Simulation summary

## Cd(C<sub>2</sub>H<sub>6</sub>OS)<sub>2</sub>(SCN)<sub>2</sub> in P-1, #2
r²SCAN+rVV10 results
vib. free energy (50 K): 184 meV per atom
vib. free energy (100 K): 182 meV per atom
vib. free energy (200 K): 172 meV per atom
vib. free energy (298 K): 158 meV per atom
vib. free energy (600 K): 89 meV per atom
vib. free energy (1000 K): -42 meV per atom

## LaIrP in I4<sub>1</sub>md, #109
r2SCAN results
lightness (L*): 74
CIELAB a*: -3
CIELAB b*: 3
CIELAB chroma C*: 4

## Ag<sub>2</sub>CdSiSTe<sub>3</sub> in Cm, #8
PET-OMAD-S (machine-learned potential) results
lowest zone-centre optic mode frequency (negative when imaginary): 27.81 cm-1

## MgCdTe<sub>2</sub> in R3m, #160, Al<sub>Mg</sub> defect, in the growth environment that most promotes this defect
r²SCAN+rVV10 with HSE06 band edges results
formation energy at the VBM for charge state +1: -1.06 eV
formation energy at the VBM for charge state 0: 1.13 eV
formation energy at the VBM for charge state -1: 3.60 eV

## perovskite KZnF<sub>3</sub> in Pm-3m, #221
TM results
calculated band gap E<sub>g</sub>: 3.8 eV

## Y3Al5O12 in Ia-3d, Zr migration by the interstitial mechanism, garnet, charge +2
HSE06 results
remark: At the highest saddle the closed shell isn't the lowest electronic state; If the spin changes on the way, to 2 unpaired electrons, the barrier in r2SCAN could be as low as 1.94 eV; If the spin changes on the way, to 2 unpaired electrons, the barrier in HSE06 could be as low as 2.12 eV
migration energy (E<sub>m</sub>) for three-dimensional transport: 2.26 eV

## K<sub>3</sub>NaNp<sub>2</sub>Te<sub>6</sub> in C2/m, #12
r²SCAN+rVV10 shifted to the HSE06 gap results
calculated blueshift of the absorption onset from the bandgap: 0.07 eV
direct absorption onset at α = 10 μm⁻¹: 2.08 eV
absorption coefficient at 589 nm from direct transitions: 12 per μm
ideal solar cell efficiency η (thickness L = 0.5 μm, direct absorption): 26.7 %

## Ta<sub>2</sub>IrAl<sub>3</sub> in P6<sub>3</sub>/mmc, #194, neutral V<sub>Ir</sub> defect, 36-atom simulation cell
r²SCAN+SOC results
average DOS within approximately ±0.4 eV of the Fermi level: 0.510 states/eV per atom

## Mg<sub>3</sub>In<sub>2</sub>Sn in Cmmm, #65
r2SCAN results
450 nm reflectance: 82 %
550 nm reflectance: 74 %
633 nm reflectance: 74 %
650 nm reflectance: 79 %

## CaAg<sub>2</sub>SiF<sub>8</sub> in P2/m, #10
r2SCAN results
E<sub>f</sub>: -2.8 eV atom⁻¹

## Sr<sub>2</sub>HgOsO<sub>6</sub> in R3, #146
r2SCAN results
calculated band gap E<sub>g</sub>: 0.3 eV

## PbFeO<sub>4</sub> in P2/c, #13
r²SCAN+U results
elastic tensor component C<sub>11</sub>: 241 GPa
elastic tensor component C<sub>12</sub>: 113 GPa
elastic tensor component C<sub>13</sub>: 138 GPa
elastic tensor component C<sub>22</sub>: 212 GPa
elastic tensor component C<sub>23</sub>: 82.2 GPa
elastic tensor component C<sub>33</sub>: 242 GPa

## ZnSnSSe in P2/m
HSE06 results
mean atomic volume: 22 Å^3/atom

## GaSI in Pca2<sub>1</sub>, #29
r²SCAN+rVV10 results
hull distance: 0.0 meV per atom
cohesive energy: 3.23 eV atom⁻¹
crystal density: 4.18 g/cc
formation energy with SOC: -0.704 eV atom⁻¹
experimental value: GaSI (phase not stated): density 3.74 g/cm³

## CuPtIrS4 in Imma
r2SCAN results
mean atomic volume: 17 Å^3/atom

## LiMg3Ga3 in C2/m, (20-1) surface
r2SCAN results
work function φ: 3.4 eV